DFT results

Crystal, Symmetry, Theory, Result
monoclinic ZnB2O4, "C2/c, #15", vdW-DF2, cell volume 247.1 Å³; number of formula units Z 4
orthorhombic Hf2N2Se, "Immm, #71", SevenNet-0+D3(BJ) (machine-learned potential), unit cell volume 172.8 Å³; number of atoms in the cell 10; volume per atom 17.28 Å³
tetragonal Cu3In3Ga2P2S6, "P-42c, #112", r2SCAN+rVV10, volume of the unit cell (64 atoms) 1327 Å³
zinc-blende ScN, F-43m, MACE-MPA-0 (machine-learned potential), cell volume (Z = 4) 117.8 Å³
monoclinic MgCdZn2O4, "Cm, #8", DFT-PBEsol, volume of the conventional unit cell 206.3 Å³; number of formula units Z 2; volume per atom 12.89 Å³
Sn4Pb, P-3m1, MACE-MPA-0 (machine-learned potential), conventional cell volume 142.4 Å³; number of atoms in the cell 5
brucite MgH2O2, "P-3m1, #164", PBE+D3(BJ), unit cell volume 39.75 Å³; number of formula units Z 1
tetragonal Zr2Bi, "I4/mmm, #139", DFT-r2SCAN, volume of the unit cell (Z = 4) 286.4 Å³
Cr3Si-type Mo3Si, -, r2SCANh, unit-cell volume (Z = 2) 115.2 Å³
tetragonal CoFe2Ni, "P4/mmm, #123", MACE-MPA-0 (machine-learned potential), cell volume V 45.94 Å³; number of atoms in the cell 4
tetragonal La2YMg2, "I4/mmm, #139", DFT-r2SCAN, volume of the unit cell (Z = 2) 313.5 Å³
Cs2SiH6, Fm-3m, PET-OMAD-S (machine-learned potential), unit cell volume 585.8 Å³; number of atoms in the cell 36; volume per atom 16.27 Å³
Be2GeSiAs4, Fmm2, PET-OMAD-S (machine-learned potential), conventional cell volume 614.3 Å³; number of atoms in the cell 32
hexagonal GaP, -, PET-OMAD-S+D3(BJ) (machine-learned potential), unit-cell volume 78.17 Å³; number of formula units Z 2
trigonal Pb3Ge2Si, "P3m1, #156", PET-OMat-S (machine-learned potential), cell volume (Z = 1) 195.7 Å³; volume per atom 32.62 Å³
orthorhombic CS2, "Pnma, #62", rVV10, unit cell volume 297.4 Å³; number of atoms in the cell 12